DFT results

When Au2La4O [I4/mmm] is calculated with HSE12s, the unit cell volume (Z = 2) is 381.2 Å³ and the volume per atom is 27.23 Å³.